Formula & Space group & Case & Method & Remark & Result \\
\hline
GaN & - & Zn substitutional on Ga & HSE06 & further charges may be stable & ZPL (e⁻ capture at q = 0) 2.83 eV; dFC (electron capture, initial charge state 0) 0.35 eV; avg. phonon energy (e⁻ capture at q = 0) 60 meV; lower-bound estimate of the Huang–Rhys parameter S for electron trapping in charge state 0 5.8; classical barrier for electron capture by multiphonon emission at a center of charge 0 4.47 eV; peak emission energy Eem for electron capture at charge 0 (if radiative) 2.49 eV \\
Ga5N3O3 & Pmm2 & - & SevenNet-l3i5 (machine-learned potential) & - & enthalpy of formation -1.06 eV atom⁻¹ \\
C14H16O2Pd & C2221 & - & r2SCAN+rVV10 shifted to the HSE06 gap & - & static index of refraction (electronic only) 1.94; optical permittivity ε_opt 3.78; refractive index at a wavelength of 589 nm 2.08; Δn (long-wavelength limit) 0.322; refractive-index anisotropy at 589 nm 0.557; photon energy hν at the 1 per micron onset of direct absorption 3.01 eV \\
Ba3SrSn2 & Ibam & - & r2SCAN & - & Vzz(Sr) 1.57 ×10²¹ V/m²; EFG asymmetry parameter η at the Sr site 0.68; unsigned quadrupole coupling constant (QCC) of Sr 11.6 MHz; highest Sr NQR frequency 1.85 MHz; Vzz(Sn) 2.79 ×10²¹ V/m²; EFG asymmetry parameter η at the Sn site 0.04 \\